DFT results

With Boltzmann equation in r2SCAN+U, with Mg's mass set to 200, we obtain for MgMo2O4 in Fd-3m, no. 227 (temperature: 300, mass of: Mg, mass: 200.0) (remark: without scattering by spins) a r2SCAN+U phonon thermal conductivity in the b direction at room temperature from the Boltzmann transport equation with one element's atomic mass changed of 19.87 W/m-K and a phonon thermal conductivity in the c direction at room temperature from the BTE with r2SCAN+U force constants and an artificial mass for one element of 19.87 W/m-K.